{"formula": "tetragonal Ir2InGa", "sg": "P4/mmm", "xc": "r2SCAN+SOC", "unit-cell volume [Å³]": 61.26, "number of atoms in the cell": 4}
{"formula": "Mg2IrAu", "sg": "P4/mmm", "xc": "DFT-r2SCAN", "unit-cell volume [Å³]": 63.48, "number of formula units Z": 1}
{"formula": "orthorhombic BaMn2Se3", "sg": "Cmcm", "xc": "r2SCAN+rVV10", "unit-cell volume (Z = 4) [Å³]": 593.5}
{"formula": "Y8Sb7", "sg": "Fm-3m", "xc": "DFT-r2SCAN", "unit-cell volume [Å³]": 1871, "number of atoms in the cell": 60}
{"formula": "tetragonal HfSnS4", "sg": "P-421m", "xc": "DFT-r2SCAN", "unit-cell volume [Å³]": 274.6, "number of atoms in the cell": 12, "volume per atom [Å³]": 22.88}
{"formula": "monoclinic Mg2ZnCdSn4O12", "sg": "Pm", "xc": "DFT-PBE", "unit-cell volume [Å³]": 235.2, "number of formula units Z": 1}
{"formula": "monoclinic SrPbSn2Br8", "sg": "P2/m", "xc": "r2SCAN+rVV10", "unit-cell volume [Å³]": 426.7, "number of atoms in the cell": 12}
{"formula": "β-strontium cyanamide", "xc": "DFT-PBEsol", "unit-cell volume (hexagonal axes, Z = 3) [Å³]": 203.1, "volume per atom [Å³]": 16.92}
{"formula": "orthorhombic BaCaPd", "sg": "Pmma", "xc": "r2SCAN+rVV10", "unit-cell volume (Z = 2) [Å³]": 205.1}
{"formula": "orthorhombic AgAuTe", "sg": "Cmcm", "xc": "PET-OMat-S+D3(BJ) (machine-learned potential)", "remark": "doubtful: it relaxed to a cell whose proportions differ from the given one's by over 8%", "unit-cell volume (Z = 4) [Å³]": 286.9}
{"formula": "tetragonal iron(II) tantalate (FeTa2O6)", "sg": "P42/mnm", "xc": "DFT-PBE", "unit-cell volume (18 atoms) [Å³]": 213.4, "volume per atom [Å³]": 11.86}
{"formula": "tetragonal CsScBr2Cl", "sg": "P4/mmm", "xc": "DFT-PBE", "unit-cell volume [Å³]": 156.0, "number of atoms in the cell": 5}
{"formula": "orthorhombic CaFeGe2", "sg": "Cmcm", "xc": "PET-OMat-S (machine-learned potential)", "remark": "doubtful: it relaxed to a cell whose proportions differ from the given one's by over 8%", "unit-cell volume (16 atoms) [Å³]": 309.0, "volume per atom [Å³]": 19.31}
{"formula": "triclinic Cd7TlP16", "sg": "P1", "xc": "r2SCANh", "unit-cell volume [Å³]": 1131, "number of atoms in the cell": 48}
{"formula": "beta-trilithium phosphate", "xc": "DFT-PBE", "unit-cell volume (16 atoms) [Å³]": 161.7}
{"formula": "orthorhombic Ti3SiO8", "sg": "Immm", "xc": "DFT-r2SCAN", "unit-cell volume [Å³]": 234.2, "number of formula units Z": 2}